When FeCo₅Al₃Si₃ (space group Imm2) is calculated with AM05+SOC, the magnetic moment is 0.18 Bohr magnetons per atom. We ran HLE17 on MnCo₂Ga₃ (space group P4/mmm) (biaxially strained by -3.6% in the (110) plane) and found that its magnetic moment is 0.66 Bohr magnetons per atom. We ran r²SCAN+U+rVV10 on MnGeBr4 (space group C2/m) and found that its magnetic moment is 0.00 Bohr magnetons per atom. When DyCuPb (space group F4̄3m) is calculated with hybrid DFT (HSE06) (remark: doubtful: the cells may be in different spin or electronic states, so their differences needn't come from the stated change), the magnetic moment is 1.67 Bohr magnetons per atom. When FePd₈Cu₂ (space group C2/m) (biaxially strained by +2% in the (001) plane) is calculated with HISS, the magnetic moment is 0.51 Bohr magnetons per atom. We ran DFT (r2SCAN) on ScHSe (space group P6̄m2) and found that its magnetic moment is 0.00 Bohr magnetons per atom. We ran DFT (r2SCAN) on BaSrMgWO₆ (space group F4̄3m) and found that its magnetic moment is 0.00 Bohr magnetons per atom. When Hf₃S₄ (space group Cmmm) is calculated with DFT (r2SCAN), the magnetic moment is 0.00 Bohr magnetons per atom. We ran OFR2 on ZrCoNiSi₂ (space group I4̄m2) (-2% [001] uniaxial strain) and found that its magnetic moment is 0.21 Bohr magnetons per atom. When SrCa₂Sb₂ (space group P3̄m1) is calculated with r²SCAN+rVV10, the magnetic moment is 0.00 Bohr magnetons per atom. When MnCu₄ZnGa₂ (space group P4/mmm) is calculated with WC, the magnetic moment is 0.40 Bohr magnetons per atom. When ScMn₃Pt₁₂ (space group P4/mmm) is calculated with DFT (r2SCAN), the magnetic moment is 0.86 Bohr magnetons per atom. We ran r²SCAN+U on RbCaCrO₄ (space group P2₁/m) and found that its magnetic moment is 0.14 Bohr magnetons per atom. We ran DFT (r2SCAN) on VAs (vanadium arsenide) (space group Cmcm) and found that its magnetic moment is 0.00 Bohr magnetons per atom. When Hf₄Zr₃N (space group I4/mmm) is calculated with DFT (r2SCAN), the magnetic moment is 0.00 Bohr magnetons per atom. When La6In2Sb (space group P-62m) is calculated with DFT (r2SCAN), the magnetic moment is 0.56 Bohr magnetons per atom. We ran DFT (r2SCAN) on Ni₄Cu₃ (space group I4/mmm) (biaxially strained by -1.5% in the (001) plane) and found that its magnetic moment is 0.33 Bohr magnetons per atom. When VCo₄Zn₃ (space group I4/mmm) is calculated with DFT (r2SCAN), the magnetic moment is 0.00 Bohr magnetons per atom. When LaMnSbO₆ (space group P312) (biaxially strained by -3% in the (101̄0) plane) is calculated with PBEsol+SOC, the magnetic moment is 0.33 Bohr magnetons per atom. In experiments on unstrained Fe3Si (D0_3, Fm-3m), the saturation moment per atom is 1.15 μB (polycrystal, 300 K, MPMS magnetometry). We ran DFT (PBEsol) on gupeiite (triiron silicide) (+2.4% [001] uniaxial strain) and found that its magnetic moment is 1.20 Bohr magnetons per atom. When Ce₃PS₂ (space group Immm) is calculated with DFT (r2SCAN), the magnetic moment is 0.00 Bohr magnetons per atom. We ran DFT (r2SCAN) on BaCaGdSbO₆ (space group C2/c) and found that its magnetic moment is 0.00 Bohr magnetons per atom. We ran DFT (r2SCAN) on Ba₃CaRe₂O₉ (space group P3̄m1) and found that its magnetic moment is 0.00 Bohr magnetons per atom. We ran DFT (PBEsol) on a Mn₂Fe₄Ni(101̄1) slab (space group R3̄m) (thickness t = 10.5 Å) (remark: doubtful) and found that its magnetic moment is 0.21 Bohr magnetons per atom.